Q: What does DFT (r2SCAN) give for Na(N2H4)2(BH4) (Cc)?
A: The dimensionless Fröhlich hole–phonon coupling constant is 13.3 and the average longitudinal optical (LO) phonon energy is 35 meV.

Q: What does DFT (r2SCAN) give for MoRh2Ba3O9 (P6_3/mmc, no. 194)?
A: The dimensionless Fröhlich hole–phonon coupling constant is 2.73, the stabilisation energy of the hole polaron is 137 meV, the effective mass of the hole polaron is 5.2 m_0 and the average longitudinal optical (LO) phonon energy is 48 meV.

Task: estimate the DFT (r2SCAN) result for PbK2P4O12 (I-4, no. 82).
Answer: dimensionless Fröhlich hole–phonon coupling constant 7.42 and average longitudinal optical (LO) phonon energy 39 meV

Task: estimate the r2SCAN+rVV10 and r2SCAN result for Nb2PS10 (P2_12_12, no. 18).
Answer: dimensionless Fröhlich hole–phonon coupling constant 0.607, stabilisation energy of the hole polaron 24 meV and average longitudinal optical (LO) phonon energy 41 meV

Task: estimate the DFT (r2SCAN) result for silicon (P2_1/m, no. 11).
Answer: dimensionless Fröhlich hole–phonon coupling constant 0.004, stabilisation energy of the hole polaron 0.16 meV and average longitudinal optical (LO) phonon energy 38 meV

Q: What does DFT (r2SCAN) give for calcium thiocyanate (C2/c, no. 15)?
A: The dimensionless Fröhlich hole–phonon coupling constant is 4.06, the stabilisation energy of the hole polaron is 145 meV and the average longitudinal optical (LO) phonon energy is 34 meV.

Q: What does DFT (r2SCAN) give for BaGaON (Pca21)?
A: The dimensionless Fröhlich hole–phonon coupling constant is 3.29, the stabilisation energy of the hole polaron is 149 meV and the average longitudinal optical (LO) phonon energy is 42 meV.

Q: What does r2SCAN+rVV10 and r2SCAN give for InScSe3 (Cmc2_1, no. 36)?
A: The dimensionless Fröhlich hole–phonon coupling constant is 1.64, the stabilisation energy of the hole polaron is 41 meV and the average longitudinal optical (LO) phonon energy is 24 meV.

Q: What does DFT (r2SCAN) give for BaCaPtO3 (C2/m)?
A: The dimensionless Fröhlich hole–phonon coupling constant is 3.43, the stabilisation energy of the hole polaron is 155 meV and the average longitudinal optical (LO) phonon energy is 42 meV.

Q: What does r2SCAN+rVV10 and r2SCAN give for AlBiSe3 (Ama2, no. 40)?
A: The dimensionless Fröhlich hole–phonon coupling constant is 1.65, the stabilisation energy of the hole polaron is 37 meV, the effective mass of the hole polaron is 1.3 m_0 and the average longitudinal optical (LO) phonon energy is 22 meV.

Task: estimate the r2SCAN+rVV10 and r2SCAN result for rhenium dioxide trifluoride (P2_1/c, no. 14).
Answer: dimensionless Fröhlich hole–phonon coupling constant 11.8 and average longitudinal optical (LO) phonon energy 44 meV

Task: estimate the r2SCAN+rVV10 and r2SCAN result for indium monotelluride (R3m, no. 160).
Answer: dimensionless Fröhlich hole–phonon coupling constant 0.361, stabilisation energy of the hole polaron 7.4 meV, effective mass of the hole polaron 0.21 m_0 and average longitudinal optical (LO) phonon energy 20 meV